First-principles data

With r²SCAN+rVV10, we obtain for Ag$_3$Br$_2$Cl [P3m1] a formation energy relative to the convex hull of 84 meV atom⁻¹, an E$_{coh}$ per atom of 2.73 eV/atom and a mass per unit volume of 5.05 g/cm^3.
With r²SCAN+rVV10, we obtain for Mo$_2$Te$_6$W [P3m1] a formation energy relative to the convex hull of 22 meV atom⁻¹, an E$_{coh}$ per atom of 4.16 eV/atom, a mass per unit volume of 7.93 g/cm^3 and a formation enthalpy with spin-orbit coupling of -0.205 eV/atom.
Calculations on Ag2GeO3 [Cmc21] with r²SCAN yield a formation energy relative to the convex hull of 41 meV atom⁻¹, an E$_{coh}$ per atom of 3.97 eV/atom and a mass per unit volume of 6.52 g/cm^3.
With r²SCAN+rVV10, we obtain for C$_{26}$H$_{14}$Cl$_2$N$_2$O$_4$ [P-1] a formation energy relative to the convex hull of 372 meV atom⁻¹, an E$_{coh}$ per atom of 5.40 eV/atom and a mass per unit volume of 1.61 g/cm^3.
With r²SCAN+rVV10, we obtain for C$_{11}$H$_{13}$N$_5$ [C2/c] a formation energy relative to the convex hull of 185 meV atom⁻¹, an E$_{coh}$ per atom of 4.83 eV/atom and a mass per unit volume of 1.55 g/cm^3.
Calculations on Rb2PdBr2Cl2 [Pmm2] with r²SCAN+rVV10 yield a formation energy relative to the convex hull of 1 meV atom⁻¹, an E$_{coh}$ per atom of 3.17 eV/atom and a mass per unit volume of 3.59 g/cm^3.
With r²SCAN+U, we obtain for FeSb3(PO4)4 [Pm] a formation energy relative to the convex hull of 73 meV atom⁻¹, a mass per unit volume of 4.14 g/cm^3 and a formation enthalpy with spin-orbit coupling of -2.063 eV/atom.
Calculations on C$_{20}$H$_{26}$CoF$_8$N$_4$O$_{10}$ [P-1] with r²SCAN+rVV10 yield a formation energy relative to the convex hull of 250 meV atom⁻¹, an E$_{coh}$ per atom of 4.64 eV/atom and a mass per unit volume of 1.75 g/cm^3.